Simulation summary

tetragonal ordered Cd<sub>0.5</sub>Zn<sub>0.5</sub>S (space group P-4m2, No. 115), S<sub>Zn</sub>; r²SCAN with HSE06 band edges; (+2/+1) charge transition level above the VBM 0.09 eV; (+2/+1) charge transition level below the CBM 2.45 eV; (+1/0) charge transition level above the VBM 0.69 eV; (+1/0) charge transition level below the CBM 1.85 eV; (0/-1) charge transition level above the VBM 1.77 eV; (0/-1) charge transition level below the CBM 0.77 eV
monoclinic Sr<sub>2</sub>ZnSbP (space group P2<sub>1</sub>/m, No. 11), O<sub>P</sub>; r²SCAN+rVV10 with HSE06 band edges; (+1/0) charge transition level above the VBM 0.62 eV; (+1/0) charge transition level below the CBM 0.38 eV; (0/-1) charge transition level above the VBM 0.84 eV; (0/-1) charge transition level below the CBM 0.16 eV
monoclinic Mg<sub>2</sub>HgSe<sub>3</sub> (space group Cc, No. 9), Tm<sub>Hg</sub>; r²SCAN+rVV10 with HSE06 band edges (remark: 4f levels left out); (+1/0) charge transition level above the VBM 2.17 eV; (+1/0) charge transition level below the CBM 0.03 eV
orthorhombic In<sub>2</sub>TiO<sub>5</sub> (space group Pnma, No. 62), Cl<sub>O</sub>, Wyckoff site 4c, atomic coordinates 0.37, 0.25, 0.15; HSE06; (+1/0) charge transition level above the VBM 3.69 eV; (+1/0) charge transition level below the CBM 0.00 eV
Ag2MgSiS4 (space group I-4), Si vacancy; r²SCAN with HSE06 band edges (remark: further charges may be stable); (-3/-4) charge transition level above the VBM 2.54 eV; (-3/-4) charge transition level below the CBM 0.39 eV
monoclinic KBaYSi<sub>2</sub>O<sub>7</sub> (space group P2<sub>1</sub>/c, No. 14), Zr<sub>Y</sub>; HSE06; (+1/0) charge transition level above the VBM 5.65 eV; (+1/0) charge transition level below the CBM 0.84 eV
monoclinic KAgHfTe<sub>2</sub>Se (space group P2<sub>1</sub>/m, No. 11), Al<sub>Hf</sub>; HSE06; (0/-1) charge transition level above the VBM 0.03 eV; (0/-1) charge transition level below the CBM 0.59 eV
Cu2HgSiTe2S2 (space group C2), Cu vacancy; r²SCAN with HSE06 band edges; (0/-1) charge transition level above the VBM 0.02 eV; (0/-1) charge transition level below the CBM 0.99 eV
LiGeSe2 (space group P-1), Br on Se's site, site 2i at 0.26 0.66 0.07; HSE06; (+1/-1) charge transition level above the VBM 1.43 eV; (+1/-1) charge transition level below the CBM 0.63 eV
triclinic ZnIn<sub>2</sub>Se<sub>2</sub>S<sub>2</sub> (space group P1, No. 1), F<sub>Se</sub>, 1a site at (0.13, 0.64, 0.73); r²SCAN+rVV10 with HSE06 band edges (remark: further charges may be stable); (+1/-1) charge transition level above the VBM 1.53 eV; (+1/-1) charge transition level below the CBM 0.65 eV
rhombohedral Ba<sub>3</sub>W<sub>2</sub>O<sub>9</sub> (space group R-3c, No. 167), Va<sub>O</sub>, 18e site (0.85, 0, 0.25); DD-RSH-CAM (remark: further charges may be stable); (+2/0) charge transition level above the VBM 3.87 eV; (+2/0) charge transition level below the CBM 2.59 eV
La3SbS6 (space group Cmc21), S vacancy, site 8b at 0.16 0.24 0.78; HSE06 (remark: further charges may be stable); (+2/0) charge transition level above the VBM 0.95 eV; (+2/0) charge transition level below the CBM 1.03 eV
rhombohedral Y<sub>3</sub>IrO<sub>6</sub> (space group R-3, No. 148), Y<sub>i</sub>; HSE06; (+2/+1) charge transition level above the VBM 0.62 eV; (+2/+1) charge transition level below the CBM 3.23 eV; (+1/0) charge transition level above the VBM 0.84 eV; (+1/0) charge transition level below the CBM 3.02 eV; (0/-1) charge transition level above the VBM 1.50 eV; (0/-1) charge transition level below the CBM 2.35 eV
triclinic Pb<sub>2</sub>B<sub>2</sub>O<sub>5</sub> (space group P1, No. 1), F<sub>O</sub>, 1a site at (0.9, 0.43, 0.41); r²SCAN with HSE06 band edges (remark: further charges may be stable); (+1/-1) charge transition level above the VBM 3.07 eV; (+1/-1) charge transition level below the CBM 0.69 eV
monoclinic Sr<sub>2</sub>Zr<sub>3</sub>O<sub>8</sub> (space group C2/m, No. 12), Ni<sub>Zr</sub>, Wyckoff site 4h, x = 0, y = 0.26, z = 0.5; r²SCAN with HSE06 band edges (remark: further charges may be stable); (-1/-2) charge transition level above the VBM 2.54 eV; (-1/-2) charge transition level below the CBM 2.97 eV; (-2/-3) charge transition level above the VBM 5.05 eV; (-2/-3) charge transition level below the CBM 0.46 eV; (-3/-4) charge transition level above the VBM 5.47 eV
monoclinic TeOF<sub>2</sub> (space group P2<sub>1</sub>, No. 4), O<sub>i</sub>; HSE06; (+1/0) charge transition level above the VBM 1.68 eV; (+1/0) charge transition level below the CBM 4.02 eV; (0/-2) charge transition level above the VBM 2.51 eV; (0/-2) charge transition level below the CBM 3.19 eV
CdAlAsSe (space group R3m), Al on Cd's site; HSE06; (+1/0) charge transition level above the VBM 1.99 eV; (+1/0) charge transition level below the CBM 0.02 eV
rhombohedral ordered Ga<sub>0.25</sub>Al<sub>1.75</sub>O<sub>3</sub> (space group R-3, No. 148), Mn<sub>Ga</sub>; r²SCAN with HSE06 band edges; (+1/0) charge transition level above the VBM 3.24 eV; (+1/0) charge transition level below the CBM 4.16 eV; (0/-1) charge transition level above the VBM 4.18 eV; (0/-1) charge transition level below the CBM 3.22 eV; (-1/-3) charge transition level above the VBM 7.38 eV; (-1/-3) charge transition level below the CBM 0.02 eV
orthorhombic perovskite KCaF<sub>3</sub>, Va<sub>F</sub>, Wyckoff site 4c, atomic coordinates 0.47, 0.25, 0.58; r²SCAN with HSE06 band edges; (+1/0) charge transition level above the VBM 6.85 eV; (+1/0) charge transition level below the CBM 2.12 eV; (0/-1) charge transition level above the VBM 8.43 eV; (0/-1) charge transition level below the CBM 0.53 eV
HfGe2O6 (space group C2/c), Sb on Ge's site; DD-RSH-CAM; (+1/-1) charge transition level above the VBM 5.58 eV; (+1/-1) charge transition level below the CBM 2.56 eV
orthorhombic RhGeTe (space group Pbca, No. 61), Sb<sub>Te</sub>; r²SCAN with HSE06 band edges; (0/-1) charge transition level above the VBM 0.08 eV; (0/-1) charge transition level below the CBM 0.58 eV
monoclinic GaAl<sub>2</sub>As<sub>3</sub> (space group Cc, No. 9), H<sub>i</sub>; DD-RSH-CAM; (+1/-1) charge transition level above the VBM 1.07 eV; (+1/-1) charge transition level below the CBM 1.09 eV
monoclinic La<sub>2</sub>ZnPdO<sub>6</sub> (space group P2<sub>1</sub>/c, No. 14), N<sub>O</sub>, 4e site (0.26, 0.71, 0.04); r²SCAN with HSE06 band edges; (+1/0) charge transition level above the VBM 1.34 eV; (+1/0) charge transition level below the CBM 1.59 eV; (0/-1) charge transition level above the VBM 2.01 eV; (0/-1) charge transition level below the CBM 0.93 eV
orthorhombic MgSiN<sub>2</sub> (space group Pna2<sub>1</sub>, No. 33), C<sub>N</sub>, 4a site at (0.11, 0.16, 0.42); HSE06; (+1/0) charge transition level above the VBM 0.72 eV; (+1/0) charge transition level below the CBM 4.81 eV; (0/-1) charge transition level above the VBM 1.94 eV; (0/-1) charge transition level below the CBM 3.59 eV
amorphous Al–Mg–O (28.6 at.% Al, 14.3 at.% Mg and 57.1 at.% O), Cl<sub>O</sub>, site average; r²SCAN (remark: the same calculation in HSE06 failed its lab check; a learned potential made the glass); (+1/0) charge transition level above the VBM 4.07 eV; (0/-1) charge transition level above the VBM 3.53 eV; (+1/-1) charge transition level above the VBM 3.80 eV
K2AgSb3O9 (space group Pn-3), Ho on Ag's site; HSE06 (remark: further charges may be stable; 4f levels left out); (+2/+1) charge transition level above the VBM 2.71 eV; (+2/+1) charge transition level below the CBM 0.21 eV; (+1/0) charge transition level above the VBM 2.86 eV; (+1/0) charge transition level below the CBM 0.05 eV
tetragonal As<sub>2</sub>O<sub>5</sub> (space group P4<sub>1</sub>2<sub>1</sub>2, No. 92), Si<sub>As</sub>, 4a site at (0.72, 0.72, 0); DD-RSH-CAM (remark: further charges may be stable); (0/-1) charge transition level above the VBM 2.28 eV; (0/-1) charge transition level below the CBM 3.56 eV
rhombohedral TlBiS<sub>2</sub> (space group R-3m, No. 166), S<sub>Bi</sub>; r²SCAN+rVV10 with HSE06 band edges; (+1/0) charge transition level above the VBM 0.15 eV; (+1/0) charge transition level below the CBM 0.68 eV; (0/-1) charge transition level above the VBM 0.21 eV; (0/-1) charge transition level below the CBM 0.63 eV
cubic Dy<sub>2</sub>O<sub>3</sub>, Mg<sub>Dy</sub>, 8a site at (0, 0, 0); HSE06 (remark: further charges may be stable; 4f levels left out); (+2/+1) charge transition level above the VBM 0.49 eV; (+2/+1) charge transition level below the CBM 5.00 eV; (+1/-1) charge transition level above the VBM 0.94 eV; (+1/-1) charge transition level below the CBM 4.55 eV
orthorhombic BaSi<sub>2</sub>O<sub>2</sub>N<sub>2</sub> (space group Pbcn, No. 60), S<sub>N</sub>; r²SCAN with HSE06 band edges; (+1/0) charge transition level above the VBM 4.40 eV; (+1/0) charge transition level below the CBM 0.03 eV
Cu2In2Te3S (space group C2), F on S's site; r²SCAN+rVV10 with HSE06 band edges (remark: further charges may be stable); (+1/-1) charge transition level above the VBM 0.51 eV; (+1/-1) charge transition level below the CBM 0.48 eV
trigonal ordered Mg<sub>0.5</sub>Cd<sub>0.5</sub>Te (space group P3m1, No. 156), Cd<sub>Te</sub>, 1a site at (0, 0, 0.63); HSE06; (+2/+1) charge transition level above the VBM 1.32 eV; (+2/+1) charge transition level below the CBM 0.90 eV; (+1/0) charge transition level above the VBM 1.36 eV; (+1/0) charge transition level below the CBM 0.86 eV; (0/-1) charge transition level above the VBM 2.19 eV; (0/-1) charge transition level below the CBM 0.03 eV